Calculations on Zr6Fe5Co (Immm) with r2SCAN yield an E above hull of 97 meV per atom, a cohesive energy of 5.26 eV atom⁻¹, a total density of states (TDOS) at EF of 0.45 per eV per atom, an unrenormalised electronic heat capacity coefficient of 12.6 mJ/(mol K²) and a calculated density of 7.57 g/cm3.
Calculations on WNi5Ir4 intermetallic (#2) with r2SCAN yield an E above hull of 101 meV per atom, a cohesive energy of 6.02 eV atom⁻¹, a total density of states (TDOS) at EF of 0.96 per eV per atom, an unrenormalised electronic heat capacity coefficient of 22.7 mJ/(mol K²), a calculated density of 16.39 g/cm3 and a formation energy with SOC of -0.057 eV atom⁻¹.
Calculations on the titanium aluminum nitride Ti3AlN4 (#221) with PBEsol yield a linear CTE α_avg (300 K) of 7.273 ×10⁻⁶ K⁻¹, a mode-averaged Grüneisen parameter at T = 300 K of 1.885, a Cp at 300 K of 148.08 J/(mol K) and a third-law entropy at 298.15 K of 116.16 J/(mol K).
With r2SCAN, we obtain for the iron aluminum boride Fe21Al2B6 (#225) an E above hull of 44 meV per atom, a cohesive energy of 5.07 eV atom⁻¹, a total density of states (TDOS) at EF of 0.60 per eV per atom, an unrenormalised electronic heat capacity coefficient of 40.9 mJ/(mol K²) and a calculated density of 7.05 g/cm3.
Calculations on the terbium manganese germanide TbMn6Ge6 (#191) with r2SCAN yield an E above hull of 38 meV per atom, a total density of states (TDOS) at EF of 0.26 per eV per atom, an unrenormalised electronic heat capacity coefficient of 7.9 mJ/(mol K²), a calculated density of 8.09 g/cm3 and a net magnetisation without the 4f contribution of 0.00 μB per formula unit.
With r2SCAN, we obtain for TiNb4Tc5 intermetallic (#123) an E above hull of 8 meV per atom, a cohesive energy of 6.64 eV atom⁻¹, a total density of states (TDOS) at EF of 0.29 per eV per atom, an unrenormalised electronic heat capacity coefficient of 6.7 mJ/(mol K²) and a calculated density of 9.57 g/cm3.
Calculations on K3EuV2O8 (P21/m) with r2SCAN yield a constant-volume heat capacity (Cv, 50 K) of 77 J/(mol K), a constant-volume heat capacity (Cv, 100 K) of 160 J/(mol K), a constant-volume heat capacity (Cv, 200 K) of 238 J/(mol K), a constant-volume heat capacity (Cv, 298 K) of 276 J/(mol K), a constant-volume heat capacity (Cv, 600 K) of 323 J/(mol K) and a constant-volume heat capacity (Cv, 1000 K) of 339 J/(mol K).
Calculations on the yttrium cadmium germanide Y2CdGe2 (#127) with r2SCAN yield a constant-volume heat capacity (Cv, 50 K) of 46.0 J/(mol K), a constant-volume heat capacity (Cv, 100 K) of 90.5 J/(mol K), a constant-volume heat capacity (Cv, 200 K) of 114.5 J/(mol K), a constant-volume heat capacity (Cv, 298 K) of 120.0 J/(mol K), a constant-volume heat capacity (Cv, 600 K) of 123.5 J/(mol K) and a constant-volume heat capacity (Cv, 1000 K) of 124.5 J/(mol K).
Calculations on AlTiBO5 (#14) with r2SCAN+U, harmonic, at constant volume yield a r2SCAN+U harmonic constant-volume heat capacity at 298 K of 121.6 J/(mol K).
With r2SCAN, we obtain for ZrTa2Al4 intermetallic (#139) an E above hull of 28 meV per atom, a cohesive energy of 5.56 eV atom⁻¹, a total density of states (TDOS) at EF of 0.23 per eV per atom, an unrenormalised electronic heat capacity coefficient of 3.78 mJ/(mol K²), a calculated density of 7.64 g/cm3 and a formation energy with SOC of -0.423 eV atom⁻¹.
Calculations on the silver gold selenide AgAuSe4 (#13) with r2SCAN yield a constant-volume heat capacity (Cv, 50 K) of 66.6 J/(mol K), a constant-volume heat capacity (Cv, 100 K) of 111.0 J/(mol K), a constant-volume heat capacity (Cv, 200 K) of 137.4 J/(mol K), a constant-volume heat capacity (Cv, 298 K) of 144.0 J/(mol K), a constant-volume heat capacity (Cv, 600 K) of 148.2 J/(mol K) and a constant-volume heat capacity (Cv, 1000 K) of 149.4 J/(mol K).
Calculations on the titanium vanadium boride TiV3B4 (#25) with r2SCAN yield an E above hull of 10 meV per atom, a cohesive energy of 6.34 eV atom⁻¹, a total density of states (TDOS) at EF of 0.30 per eV per atom, an unrenormalised electronic heat capacity coefficient of 5.68 mJ/(mol K²) and a calculated density of 5.42 g/cm3.